Calculated properties

| Formula | Space group | System | Theory | Remark | Result | measured |
|---|---|---|---|---|---|---|
| NbSe2IBr | P-1 | - | r2SCAN+D3(BJ) | - | calculated widest gap near the Fermi level 1.160 eV; calculated gap between filled and empty levels 1.160 eV | - |
| LiFeO3 | R-3 | H_{i}[0], 40-atom cell | WC | doubtful: the moment doesn't fit the electron count, so bands are partly filled on this k-mesh | calculated widest gap near the Fermi level 0.723 eV; calculated gap between filled and empty levels 0.000 eV | - |
| YAgTe2O8 | I-4 | - | DD-r2SCANH | - | calculated widest gap near the Fermi level 2.844 eV; calculated gap between filled and empty levels 2.844 eV | - |
| Cs2SCl4Br2 | I4/mmm | Se_{Br}, 1 in 8 | PBEsol | - | calculated widest gap near the Fermi level 1.399 eV | - |
| TiGa2F8 | C2/m | Ge_{Ga}, 1 in 6 | r²SCAN | - | calculated widest gap near the Fermi level 2.079 eV; calculated gap between filled and empty levels 0.000 eV | - |
| Sr2ZnPBi | P-1 | Sb substituting for Bi, 1 in 6 | HSE06 | - | calculated widest gap near the Fermi level 0.899 eV; calculated gap between filled and empty levels 0.899 eV | - |
| stannite-type CZGeS | - | Pt_{Ge}, 1 in 4 | HSE06 | - | calculated widest gap near the Fermi level 0.671 eV; calculated gap between filled and empty levels 0.000 eV | undoped Cu2ZnGeS4 (stannite, I-42m): band gap 2.25 eV (300 K, direct) |